First-principles data

r²SCAN gives imiterite (HgAg2S2) a unit cell volume (10 atoms) of 207.4 Å³. GGA-PBEsol gives Ti3Zr3SiAs2 (#189) a cell volume V of 154.4 Å³ and a number of atoms in the cell of 9. r²SCAN gives HfTa3C4 (P2/c) a conventional cell volume (Z = 2) of 182.4 Å³. GGA-PBEsol predicts that ThRhGe (I41md) has a cell volume V (Z = 4) of 251.2 Å³. r²SCAN gives ε-Fe a unit cell volume of 19.74 Å³, a number of atoms in the cell of 2 and a volume per atom of 9.870 Å³. HSE predicts that TaPbNO2 (#74) has a unit cell volume of 266.1 Å³, a number of atoms in the cell of 20 and a volume per atom of 13.31 Å³. sX-LDA predicts that AgCN (#183) has a volume of the unit cell (3 atoms) of 54.12 Å³. r²SCAN gives AlIr2La2 (#15) a unit cell volume (Z = 4) of 447.4 Å³. r2SCAN+U gives K2GeO3 (#36) a volume of the conventional unit cell of 433.7 Å³, a number of atoms in the cell of 24 and a volume per atom of 18.07 Å³. HSE gives TiZr2C (#187) a cell volume V (Z = 2) of 136.5 Å³ and a volume per atom of 17.06 Å³. HSE predicts that CaTaF7 (Imma) has a conventional cell volume (36 atoms) of 811.1 Å³ and a volume per atom of 22.53 Å³. optPBE-vdW gives NiCoB2 (#38) a unit cell volume of 64.30 Å³, a number of formula units Z of 2 and a volume per atom of 8.037 Å³. r²SCAN gives PbSnScLiO6 (#146) a unit cell volume (hexagonal axes) of 362.1 Å³, a number of atoms in the cell of 30 and a volume per atom of 12.07 Å³. optB88-vdW gives HfWSTe3 (#156) a conventional cell volume (6 atoms) of 161.5 Å³. r2SCAN+rVV10 gives Sn4CuNiCa2 (#38) a unit-cell volume (16 atoms) of 369.0 Å³. rVV10 gives Hf3WS8 (#187) a unit cell volume of 258.3 Å³ and a number of atoms in the cell of 12. PET-MAD-S 1.6 (machine-learned potential) predicts that InGaO3 (Cm) has a cell volume of 238.4 Å³ and a number of formula units Z of 4. PET-OMat-S (machine-learned potential) gives Pt3Ge (#140) a volume of the unit cell of 250.0 Å³ and a number of formula units Z of 4. GGA-PBEsol predicts that Bi2Ag2SeSF4 (#38) has a unit cell volume of 406.8 Å³, a number of formula units Z of 2 and a volume per atom of 20.34 Å³. r2SCAN+rVV10 predicts that Ga2CaSiN4 (#121) has a cell volume V of 185.2 Å³, a number of atoms in the cell of 16 and a volume per atom of 11.57 Å³. r²SCAN predicts that Cr2WSi6 (#139) has a volume of the unit cell of 220.9 Å³ and a number of atoms in the cell of 18. r2SCAN+rVV10 predicts that TcMoBr7 (#2) has a cell volume of 2068 Å³ and a number of atoms in the cell of 72. SevenNet-0 (machine-learned potential) predicts that Zr2Pt2GePb (#160) has a conventional cell volume (hexagonal axes) of 388.2 Å³ and a number of formula units Z of 3. GGA-PBEsol gives InGaSbAlAs4 (#82) a unit cell volume (16 atoms) of 427.3 Å³.